When silver aluminum disulfide [P3m1, no. 156] is calculated with r²SCAN, the highest polar longitudinal frequency is 482 cm-1.

When N(O)-Vac(O) in m-zirconium oxide is calculated with HSE06 (remark: N_O–v_O(+6) may not be converged), the transition level above valence band (+6/+4) is 1.28 eV and the transition level below conduction band (+6/+4) is 3.92 eV.

We ran r²SCAN on HfIn3 [I4/mmm, no. 139] and found that its states at Fermi level with spin-orbit coupling is 0.30 per eV per atom.

When a N(O) center in rhombohedral alite (C3S) (site 9b at 0.12 0.88 0.46) is calculated with r²SCAN with HSE06 band edges (remark: The perfect crystal gains by a distortion that a defect or a carrier set off in another calculation, so it is probably unstable at 0 K, and these numbers are for the undistorted form), the zero phonon line (electron capture at charge 0) is 3.17 eV, the relaxation energy (electron capture at charge 0) is 1.32 eV, the mean phonon energy (electron capture at charge 0) is 64 meV, the lower bound on the Huang Rhys factor (electron capture at charge 0) is 20.6 and the emission peak if radiative (electron capture at charge 0) is 1.85 eV.

When Ra4Al2O7 [P21/c, no. 14] is calculated with MPB, on r²SCAN with the gap of HSE06, the shortest wavelength at which a waveguide's dispersion is anomalous is 626 nm.

When C10H16O2 [Cc, no. 9] is calculated with r²SCAN+rVV10, the mean Bader charge (C) is 0.16 e, the mean Bader charge (H) is 0.05 e and the mean Bader charge (O) is -1.21 e.

When ordered Rb1.5K0.5AgP [Pm, no. 6] is calculated with r²SCAN+rVV10, the nearest neighbours (Ag–P) is 2.44 Å, the nearest neighbours (K–P) is 3.39 Å, the nearest neighbours (Rb–P) is 3.42 Å, the nearest neighbours (Rb–K) is 3.44 Å and the nearest neighbours (Rb–Rb) is 3.46 Å.

We ran PET-OMAD-S (machine-learned potential) on LaIrAl6 [P4/mmm, no. 123] and found that its shear modulus (Hill average) is 43.13 GPa, its Young's modulus (Hill average) is 110.7 GPa, its elastic constant C11 is 140.2 GPa, its elastic constant C12 is 54.42 GPa, its elastic constant C13 is 62.15 GPa and its elastic constant C33 is 130.3 GPa.